First-principles data

At the DFT-HSE06 level, MgZn₃S₂Se₂ [Pm, #6] shows a volume of the unit cell of 178.1 Å³ and a number of atoms in the cell of 8.

At the DFT-PBE level, Ag₁₂AlSiSb₂ [Fmm2, #42] shows a volume of the unit cell of 1199 Å³ and a number of atoms in the cell of 64.

At the rev-vdW-DF2 level, o-MgB₁₂C₂ shows a volume of the unit cell (60 atoms) of 435.6 Å³.

At the DFT-r2SCAN level, MgScAu [P-62m, #189] shows a volume of the unit cell of 180.8 Å³ and a number of atoms in the cell of 9.